Crystal & Space group & Functional & C11 [GPa] & C12 [GPa] & C13 [GPa] & C33 [GPa] & C44 [GPa] \\
\hline
Ti6NiIn2 & P-62m & r²SCAN & 179 & 90.5 & 71.1 & 175 & 62.3 \\